Computed values

compound  symmetry  theory  result
IrGe₂  Fm-3m  r2SCAN meta-GGA  energy of formation -0.21 eV per atom
BaRhIn₂  Cmcm  r2SCAN meta-GGA  plasma energy (a) 4.3 eV; plasma energy (b) 3.0 eV; plasma energy (c) 4.1 eV